formula  symmetry  functional  result
intermetallic Ca3Ru  P-3m1  r2SCAN  cell volume (Z = 6) 858.7 Å³; volume per atom 35.78 Å³
gallium aluminum nitride GaAlN2  I4_1/amd  PBEsol  volume of the conventional unit cell 141.8 Å³; number of atoms in the cell 16; volume per atom 8.865 Å³
intermetallic Ti2PtZn  P4/mmm  MACE-MPA-0 (machine-learned potential)  cell volume V 62.82 Å³; number of formula units Z 1
titanium vanadium silicide TiV2Si2  P4/mbm  r2SCAN  unit cell volume (10 atoms) 135.5 Å³
BaMg2S2Se  Immm  PET-OMat-S (machine-learned potential)  conventional cell volume (12 atoms) 295.8 Å³
C2N2V3Zr  Pmmm  r2SCAN  unit cell volume (8 atoms) 77.86 Å³; volume per atom 9.733 Å³
NaBrF  I4/mmm  PBEsol  unit cell volume 229.2 Å³; number of atoms in the cell 12
strontium hafnium oxide Sr3Hf2O7  Cmc2_1  r2SCAN  cell volume (Z = 4) 699.4 Å³
intermetallic VPd5Zn  P4/mmm  PBEsol  volume of the conventional unit cell 103.9 Å³; number of formula units Z 1; volume per atom 14.85 Å³
HfMoN2  P-6m2  PBEsol  unit-cell volume 49.42 Å³; number of formula units Z 1
Heusler Co2FeGe  Fm-3m  PBE  unit-cell volume 189.0 Å³; number of formula units Z 4
Nb2Ni3  C2/m  PET-OMat-S (machine-learned potential)  cell volume V 137.5 Å³; number of atoms in the cell 10